Task: estimate the HSE06 with spin–orbit coupling result for ClRhTe (C2/m, No. 12).
Answer: ratio of electrical conductivity to relaxation time at 900 K without doping 0.00086 ×10¹⁸ per Ω m s

Task: estimate the r2SCAN with spin–orbit coupling result for rubidium tin arsenide (Rb2SnAs2) (Ibam, No. 72) (remark: The undoped crystal's own electrons and holes change the coefficient by 10 μV/K or more up to 10¹⁸ per cm³ at 900 K, and the second set's often at heavier doping and lower temperature too. Those values hang on the gap, and on giving electrons and holes the same relaxation time. r2SCAN usually makes a gap too narrow).
Answer: undoped electrical conductivity over relaxation time along the a axis at 600 K 9.3e-06 ×10¹⁸ per Ω m s, undoped electrical conductivity over relaxation time along the a axis at 900 K 0.0011 ×10¹⁸ per Ω m s, undoped electrical conductivity over relaxation time along the b axis at 600 K 1.2e-05 ×10¹⁸ per Ω m s, undoped electrical conductivity over relaxation time along the b axis at 900 K 0.0013 ×10¹⁸ per Ω m s, c-axis electrical conductivity per relaxation time σ/τ of the undoped material at 600 K 3.8e-05 ×10¹⁸ per Ω m s and c-axis electrical conductivity per relaxation time σ/τ of the undoped material at 900 K 0.0059 ×10¹⁸ per Ω m s

Task: estimate the r2SCAN with spin–orbit coupling result for HfFeIrAl (F-43m) (remark: The undoped crystal's own electrons and holes change the coefficient by 10 μV/K or more up to 10¹⁹ per cm³ at 600 K and up to 10²⁰ at 900 K, and the second set's often at heavier doping and lower temperature too. Those values hang on the gap, and on giving electrons and holes the same relaxation time. HSE06 gives these bands a gap of 1.40 eV).
Answer: ratio of electrical conductivity to relaxation time at 300 K without doping 0.00092 ×10¹⁸ per Ω m s, ratio of electrical conductivity to relaxation time at 600 K without doping 0.19 ×10¹⁸ per Ω m s and ratio of electrical conductivity to relaxation time at 900 K without doping 1.4 ×10¹⁸ per Ω m s

Task: estimate the r2SCAN with spin–orbit coupling result for Sn4GeTe4Se (R3m) (remark: The undoped crystal's own electrons and holes change the coefficient by 10 μV/K or more up to 10¹⁸ per cm³ at 300 K, up to 10¹⁹ at 600 K and up to 10²⁰ at 900 K, and the second set's often at heavier doping and lower temperature too. Those values, of which some even have their sign reversed, hang on the gap, and on giving electrons and holes the same relaxation time. r2SCAN usually makes a gap too narrow. HSE06 gives these bands a gap of 0.17 eV).
Answer: undoped electrical conductivity over relaxation time along the a axis at 300 K 0.27 ×10¹⁸ per Ω m s, undoped electrical conductivity over relaxation time along the a axis at 600 K 1.8 ×10¹⁸ per Ω m s and undoped electrical conductivity over relaxation time along the a axis at 900 K 5.0 ×10¹⁸ per Ω m s

Q: What does r2SCAN with spin–orbit coupling give for CdAs2 (I4122) (remark: The undoped crystal's own electrons and holes change the coefficient by 10 μV/K or more up to 10¹⁸ per cm³ at 600 K and up to 10¹⁹ at 900 K, and the second set's often at heavier doping and lower temperature too. Those values, of which some even have their sign reversed, hang on the gap, and on giving electrons and holes the same relaxation time. r2SCAN usually makes a gap too narrow. HSE06 gives these bands a gap of 0.93 eV)?
A: The undoped electrical conductivity over relaxation time along the a axis at 300 K is 3.1e-06 ×10¹⁸ per Ω m s, the undoped electrical conductivity over relaxation time along the a axis at 600 K is 0.0066 ×10¹⁸ per Ω m s, the undoped electrical conductivity over relaxation time along the a axis at 900 K is 0.12 ×10¹⁸ per Ω m s, the c-axis electrical conductivity per relaxation time σ/τ of the undoped material at 300 K is 1.1e-05 ×10¹⁸ per Ω m s, the c-axis electrical conductivity per relaxation time σ/τ of the undoped material at 600 K is 0.020 ×10¹⁸ per Ω m s and the c-axis electrical conductivity per relaxation time σ/τ of the undoped material at 900 K is 0.31 ×10¹⁸ per Ω m s.

Task: estimate the HSE06 with spin–orbit coupling result for Ag6GeO8S (I41/amd, No. 141).
Answer: undoped electrical conductivity over relaxation time along the a axis at 600 K 0.0020 ×10¹⁸ per Ω m s, undoped electrical conductivity over relaxation time along the a axis at 900 K 0.044 ×10¹⁸ per Ω m s, c-axis electrical conductivity per relaxation time σ/τ of the undoped material at 600 K 0.0023 ×10¹⁸ per Ω m s and c-axis electrical conductivity per relaxation time σ/τ of the undoped material at 900 K 0.053 ×10¹⁸ per Ω m s

Task: estimate the r2SCAN with spin–orbit coupling result for HgCd2SeS2 (Cmc21) (remark: The undoped crystal's own electrons and holes change the coefficient by 10 μV/K or more up to 10¹⁸ per cm³ at 900 K, and the second set's often at heavier doping and lower temperature too. Those values hang on the gap, and on giving electrons and holes the same relaxation time. r2SCAN usually makes a gap too narrow. HSE06 gives these bands a gap of 1.34 eV).
Answer: ratio of electrical conductivity to relaxation time at 600 K without doping 0.0014 ×10¹⁸ per Ω m s and ratio of electrical conductivity to relaxation time at 900 K without doping 0.039 ×10¹⁸ per Ω m s

Q: What does r2SCAN with spin–orbit coupling give for scandium titanium rhodium boride (Sc2TiRh5B2) (P4/mbm, No. 127) (remark: The undoped crystal's own electrons and holes change the coefficient by 10 μV/K or more up to 10²¹ per cm³ at 300 K, up to 10²¹ at 600 K and up to 10²¹ at 900 K, and the second set's often at heavier doping and lower temperature too. Those values, of which some even have their sign reversed, hang on the overlap, and on giving electrons and holes the same relaxation time. r2SCAN can close a real gap)?
A: The ratio of electrical conductivity to relaxation time at 300 K without doping is 230 ×10¹⁸ per Ω m s, the ratio of electrical conductivity to relaxation time at 600 K without doping is 230 ×10¹⁸ per Ω m s and the ratio of electrical conductivity to relaxation time at 900 K without doping is 230 ×10¹⁸ per Ω m s.

Task: estimate the HSE06 with spin–orbit coupling result for rocksalt PbSe.
Answer: ratio of electrical conductivity to relaxation time at 300 K without doping 0.078 ×10¹⁸ per Ω m s, ratio of electrical conductivity to relaxation time at 600 K without doping 0.81 ×10¹⁸ per Ω m s and ratio of electrical conductivity to relaxation time at 900 K without doping 2.5 ×10¹⁸ per Ω m s

Q: What does r2SCAN with spin–orbit coupling give for niobium rhodium germanide (NbRhGe) (Pnma, No. 62) (remark: The undoped crystal's own electrons and holes change the coefficient by 10 μV/K or more up to 10²¹ per cm³ at 300 K, up to 10²¹ at 600 K and up to 10²¹ at 900 K, and the second set's often at heavier doping and lower temperature too. Those values hang on the overlap, and on giving electrons and holes the same relaxation time. HSE06 gives these bands no gap)?
A: The ratio of electrical conductivity to relaxation time at 300 K without doping is 49 ×10¹⁸ per Ω m s, the ratio of electrical conductivity to relaxation time at 600 K without doping is 52 ×10¹⁸ per Ω m s and the ratio of electrical conductivity to relaxation time at 900 K without doping is 57 ×10¹⁸ per Ω m s.

Q: What does r2SCAN with spin–orbit coupling give for Ag2Se4SiSr (I222, No. 23) (remark: The undoped crystal's own electrons and holes change the coefficient by 10 μV/K or more up to 10¹⁸ per cm³ at 900 K, and the second set's often at heavier doping and lower temperature too. Those values hang on the gap, and on giving electrons and holes the same relaxation time. r2SCAN usually makes a gap too narrow. HSE06 gives these bands a gap of 0.97 eV)?
A: The undoped electrical conductivity over relaxation time along the a axis at 300 K is 3.7e-05 ×10¹⁸ per Ω m s, the undoped electrical conductivity over relaxation time along the a axis at 600 K is 0.019 ×10¹⁸ per Ω m s, the undoped electrical conductivity over relaxation time along the a axis at 900 K is 0.19 ×10¹⁸ per Ω m s, the undoped electrical conductivity over relaxation time along the b axis at 300 K is 2.5e-05 ×10¹⁸ per Ω m s, the undoped electrical conductivity over relaxation time along the b axis at 600 K is 0.012 ×10¹⁸ per Ω m s and the undoped electrical conductivity over relaxation time along the b axis at 900 K is 0.13 ×10¹⁸ per Ω m s.

Task: estimate the HSE06 with spin–orbit coupling result for Al8C3N4 (R-3m, No. 166).
Answer: undoped electrical conductivity over relaxation time along the a axis at 300 K 70 ×10¹⁸ per Ω m s, undoped electrical conductivity over relaxation time along the a axis at 600 K 71 ×10¹⁸ per Ω m s and undoped electrical conductivity over relaxation time along the a axis at 900 K 72 ×10¹⁸ per Ω m s

Task: estimate the HSE06 with spin–orbit coupling result for GaAlSb2 (P-4m2).
Answer: undoped electrical conductivity over relaxation time along the a axis at 600 K 0.0010 ×10¹⁸ per Ω m s, undoped electrical conductivity over relaxation time along the a axis at 900 K 0.031 ×10¹⁸ per Ω m s, c-axis electrical conductivity per relaxation time σ/τ of the undoped material at 600 K 0.00099 ×10¹⁸ per Ω m s and c-axis electrical conductivity per relaxation time σ/τ of the undoped material at 900 K 0.029 ×10¹⁸ per Ω m s

Task: estimate the r2SCAN with spin–orbit coupling result for lautite (CuAsS) (Pnma) (remark: The undoped crystal's own electrons and holes change the coefficient by 10 μV/K or more up to 10¹⁹ per cm³ at 300 K, up to 10²⁰ at 600 K and up to 10²⁰ at 900 K, and the second set's often at heavier doping and lower temperature too. Those values, of which some even have their sign reversed, hang on the overlap, and on giving electrons and holes the same relaxation time. r2SCAN can close a real gap. HSE06 gives these bands a gap of 0.57 eV).
Answer: ratio of electrical conductivity to relaxation time at 300 K without doping 1.5 ×10¹⁸ per Ω m s, ratio of electrical conductivity to relaxation time at 600 K without doping 4.4 ×10¹⁸ per Ω m s and ratio of electrical conductivity to relaxation time at 900 K without doping 8.8 ×10¹⁸ per Ω m s

Task: estimate the HSE06 with spin–orbit coupling result for Ga4GeSb2Te (I-42m, No. 121).
Answer: undoped electrical conductivity over relaxation time along the a axis at 600 K 0.0029 ×10¹⁸ per Ω m s, undoped electrical conductivity over relaxation time along the a axis at 900 K 0.065 ×10¹⁸ per Ω m s, c-axis electrical conductivity per relaxation time σ/τ of the undoped material at 600 K 0.0026 ×10¹⁸ per Ω m s and c-axis electrical conductivity per relaxation time σ/τ of the undoped material at 900 K 0.056 ×10¹⁸ per Ω m s

Task: estimate the r2SCAN with spin–orbit coupling result for B20 GeRu (remark: The undoped crystal's own electrons and holes change the coefficient by 10 μV/K or more up to 10²⁰ per cm³ at 300 K, up to 10²¹ at 600 K and up to 10²¹ at 900 K, and the second set's often at heavier doping and lower temperature too. Those values, of which some even have their sign reversed, hang on the gap, and on giving electrons and holes the same relaxation time. HSE06 gives these bands a gap of 0.52 eV).
Answer: ratio of electrical conductivity to relaxation time at 300 K without doping 1.4 ×10¹⁸ per Ω m s, ratio of electrical conductivity to relaxation time at 600 K without doping 8.8 ×10¹⁸ per Ω m s and ratio of electrical conductivity to relaxation time at 900 K without doping 19 ×10¹⁸ per Ω m s

Task: estimate the r2SCAN with spin–orbit coupling result for Zr2FePdBi2 (I-42d) (remark: The undoped crystal's own electrons and holes change the coefficient by 10 μV/K or more up to 10¹⁸ per cm³ at 600 K and up to 10¹⁹ at 900 K, and the second set's often at heavier doping and lower temperature too. Those values, of which some even have their sign reversed, hang on the gap, and on giving electrons and holes the same relaxation time. HSE06 gives these bands a gap of 1.00 eV).
Answer: undoped electrical conductivity over relaxation time along the a axis at 600 K 0.0099 ×10¹⁸ per Ω m s, undoped electrical conductivity over relaxation time along the a axis at 900 K 0.21 ×10¹⁸ per Ω m s, c-axis electrical conductivity per relaxation time σ/τ of the undoped material at 600 K 0.0038 ×10¹⁸ per Ω m s and c-axis electrical conductivity per relaxation time σ/τ of the undoped material at 900 K 0.078 ×10¹⁸ per Ω m s

Task: estimate the r2SCAN with spin–orbit coupling result for barium gold oxide (Ba5Au2O8) (I4/mmm, No. 139).
Answer: ratio of electrical conductivity to relaxation time at 900 K without doping 0.00025 ×10¹⁸ per Ω m s

Task: estimate the HSE06 with spin–orbit coupling result for AsBePSi (I212121, No. 24).
Answer: ratio of electrical conductivity to relaxation time at 900 K without doping 0.00066 ×10¹⁸ per Ω m s

Q: What does r2SCAN with spin–orbit coupling give for terbium tungsten boride (Tb3WB7) (Cmcm, No. 63) (remark: The undoped crystal's own electrons and holes change the coefficient by 10 μV/K or more up to 10²¹ per cm³ at 300 K, up to 10²¹ at 600 K and up to 10²¹ at 900 K, and the second set's often at heavier doping and lower temperature too. Those values, of which some even have their sign reversed, hang on the overlap, and on giving electrons and holes the same relaxation time. r2SCAN can close a real gap. In the DFT code and without spin-orbit coupling, HSE06 gives these bands no gap)?
A: The undoped electrical conductivity over relaxation time along the a axis at 300 K is 50 ×10¹⁸ per Ω m s, the undoped electrical conductivity over relaxation time along the a axis at 600 K is 67 ×10¹⁸ per Ω m s, the undoped electrical conductivity over relaxation time along the a axis at 900 K is 84 ×10¹⁸ per Ω m s, the undoped electrical conductivity over relaxation time along the b axis at 300 K is 32 ×10¹⁸ per Ω m s, the undoped electrical conductivity over relaxation time along the b axis at 600 K is 40 ×10¹⁸ per Ω m s and the undoped electrical conductivity over relaxation time along the b axis at 900 K is 45 ×10¹⁸ per Ω m s.

Q: What does HSE06 with spin–orbit coupling give for PtSnSe4 (P2/m)?
A: The ratio of electrical conductivity to relaxation time at 600 K without doping is 0.0027 ×10¹⁸ per Ω m s and the ratio of electrical conductivity to relaxation time at 900 K without doping is 0.077 ×10¹⁸ per Ω m s.

Task: estimate the r2SCAN with spin–orbit coupling result for tungsten selenide (WSe2) (P-6m2, No. 187) (remark: The undoped crystal's own electrons and holes change the coefficient by 10 μV/K or more up to 10¹⁸ per cm³ at 900 K, and the second set's often at heavier doping and lower temperature too. Those values hang on the gap, and on giving electrons and holes the same relaxation time. r2SCAN usually makes a gap too narrow. HSE06 gives these bands a gap of 1.42 eV).
Answer: ratio of electrical conductivity to relaxation time at 600 K without doping 0.00018 ×10¹⁸ per Ω m s and ratio of electrical conductivity to relaxation time at 900 K without doping 0.013 ×10¹⁸ per Ω m s

Q: What does HSE06 with spin–orbit coupling give for barium zinc germanide (BaZnGe) (P63/mmc, No. 194)?
A: The undoped electrical conductivity over relaxation time along the a axis at 300 K is 66 ×10¹⁸ per Ω m s, the undoped electrical conductivity over relaxation time along the a axis at 600 K is 69 ×10¹⁸ per Ω m s, the undoped electrical conductivity over relaxation time along the a axis at 900 K is 73 ×10¹⁸ per Ω m s, the c-axis electrical conductivity per relaxation time σ/τ of the undoped material at 300 K is 21 ×10¹⁸ per Ω m s, the c-axis electrical conductivity per relaxation time σ/τ of the undoped material at 600 K is 22 ×10¹⁸ per Ω m s and the c-axis electrical conductivity per relaxation time σ/τ of the undoped material at 900 K is 22 ×10¹⁸ per Ω m s.

Q: What does HSE06 with spin–orbit coupling give for zincblende HgSe?
A: The ratio of electrical conductivity to relaxation time at 300 K without doping is 0.65 ×10¹⁸ per Ω m s, the ratio of electrical conductivity to relaxation time at 600 K without doping is 1.7 ×10¹⁸ per Ω m s and the ratio of electrical conductivity to relaxation time at 900 K without doping is 3.0 ×10¹⁸ per Ω m s.

Q: What does HSE06 with spin–orbit coupling give for PtSbSi (Pbca, No. 61)?
A: The undoped electrical conductivity over relaxation time along the a axis at 300 K is 0.0017 ×10¹⁸ per Ω m s, the undoped electrical conductivity over relaxation time along the a axis at 600 K is 0.26 ×10¹⁸ per Ω m s, the undoped electrical conductivity over relaxation time along the a axis at 900 K is 1.7 ×10¹⁸ per Ω m s, the undoped electrical conductivity over relaxation time along the b axis at 300 K is 0.0018 ×10¹⁸ per Ω m s, the undoped electrical conductivity over relaxation time along the b axis at 600 K is 0.21 ×10¹⁸ per Ω m s and the undoped electrical conductivity over relaxation time along the b axis at 900 K is 1.3 ×10¹⁸ per Ω m s.

Q: What does r2SCAN with spin–orbit coupling give for strontium yttrium silver selenide (SrYAgSe3) (Cmcm, No. 63)?
A: The undoped electrical conductivity over relaxation time along the a axis at 900 K is 0.00027 ×10¹⁸ per Ω m s, the undoped electrical conductivity over relaxation time along the b axis at 900 K is 0.00011 ×10¹⁸ per Ω m s and the c-axis electrical conductivity per relaxation time σ/τ of the undoped material at 900 K is 0.00013 ×10¹⁸ per Ω m s.

Task: estimate the r2SCAN with spin–orbit coupling result for tungsten molybdenum selenide (WMoSe4) (P-3m1, No. 164) (remark: The undoped crystal's own electrons and holes change the coefficient by 10 μV/K or more up to 10¹⁸ per cm³ at 900 K, and the second set's often at heavier doping and lower temperature too. Those values hang on the gap, and on giving electrons and holes the same relaxation time. r2SCAN usually makes a gap too narrow. HSE06 gives these bands a gap of 1.31 eV).
Answer: undoped electrical conductivity over relaxation time along the a axis at 600 K 0.0010 ×10¹⁸ per Ω m s and undoped electrical conductivity over relaxation time along the a axis at 900 K 0.041 ×10¹⁸ per Ω m s

Q: What does r2SCAN with spin–orbit coupling give for anti-Ruddlesden-Popper Ca4OP2?
A: The undoped electrical conductivity over relaxation time along the a axis at 900 K is 0.00034 ×10¹⁸ per Ω m s and the c-axis electrical conductivity per relaxation time σ/τ of the undoped material at 900 K is 0.00014 ×10¹⁸ per Ω m s.

Q: What does r2SCAN with spin–orbit coupling give for CuAlZrS4 (Imma) (remark: The undoped crystal's own electrons and holes change the coefficient by 10 μV/K or more up to 10¹⁸ per cm³ at 300 K, up to 10¹⁹ at 600 K and up to 10²⁰ at 900 K, and the second set's often at heavier doping and lower temperature too. Those values, of which some even have their sign reversed, hang on the gap, and on giving electrons and holes the same relaxation time. r2SCAN usually makes a gap too narrow. HSE06 gives these bands a gap of 0.86 eV)?
A: The c-axis electrical conductivity per relaxation time σ/τ of the undoped material at 300 K is 0.018 ×10¹⁸ per Ω m s, the c-axis electrical conductivity per relaxation time σ/τ of the undoped material at 600 K is 0.38 ×10¹⁸ per Ω m s and the c-axis electrical conductivity per relaxation time σ/τ of the undoped material at 900 K is 1.3 ×10¹⁸ per Ω m s.

Task: estimate the r2SCAN with spin–orbit coupling result for calcium aluminum silicide (Ca3Al2Si2) (Immm, No. 71) (remark: The undoped crystal's own electrons and holes change the coefficient by 10 μV/K or more up to 10²¹ per cm³ at 300 K, up to 10²¹ at 600 K and up to 10²¹ at 900 K, and the second set's often at heavier doping and lower temperature too. Those values, of which some even have their sign reversed, hang on the overlap, and on giving electrons and holes the same relaxation time. r2SCAN can close a real gap. HSE06 gives these bands no gap).
Answer: undoped electrical conductivity over relaxation time along the a axis at 300 K 210 ×10¹⁸ per Ω m s, undoped electrical conductivity over relaxation time along the a axis at 600 K 210 ×10¹⁸ per Ω m s, undoped electrical conductivity over relaxation time along the a axis at 900 K 210 ×10¹⁸ per Ω m s, undoped electrical conductivity over relaxation time along the b axis at 300 K 190 ×10¹⁸ per Ω m s, undoped electrical conductivity over relaxation time along the b axis at 600 K 190 ×10¹⁸ per Ω m s and undoped electrical conductivity over relaxation time along the b axis at 900 K 190 ×10¹⁸ per Ω m s

Q: What does r2SCAN with spin–orbit coupling give for the Ir-Ga compound IrGa2 (Cmcm, No. 63) (remark: The undoped crystal's own electrons and holes change the coefficient by 10 μV/K or more up to 10²¹ per cm³ at 300 K, up to 10²¹ at 600 K and up to 10²¹ at 900 K, and the second set's often at heavier doping and lower temperature too. Those values hang on the overlap, and on giving electrons and holes the same relaxation time. HSE06 gives these bands no gap)?
A: The ratio of electrical conductivity to relaxation time at 300 K without doping is 390 ×10¹⁸ per Ω m s, the ratio of electrical conductivity to relaxation time at 600 K without doping is 380 ×10¹⁸ per Ω m s and the ratio of electrical conductivity to relaxation time at 900 K without doping is 380 ×10¹⁸ per Ω m s.

Task: estimate the r2SCAN with spin–orbit coupling result for gallium tin selenide (Ga2SnSe4) (Cccm, No. 66).
Answer: ratio of electrical conductivity to relaxation time at 900 K without doping 0.00048 ×10¹⁸ per Ω m s